Simulation summary

| formula | space group | method | remark | net spin moment [μB per atom] |
|---|---|---|---|---|
| Cs3NdSb2O6 | P-3m1 | r2SCAN | 4f moments left out | 0.0 |
| TiW2Mn2 | R-3m | r2SCAN | - | 0.0 |